r2SCAN meta-GGA run on monoclinic FeNi3Rh2 (C2/m) finished: volume = 12.2 Å³/atom
PET-MAD-S 1.6+D3(BJ) (machine-learned potential) run on ZrSn2S4Se2 (Cm) finished: volume = 24.2 Å³/atom
HSE06 hybrid DFT run on tetragonal BaSrTi2O6 (I4mm) finished: volume = 12.4 Å³/atom
MACE-MPA-0 (machine-learned potential) run on tetragonal Pt3Pd (I4/mmm) finished: volume = 15.5 Å³/atom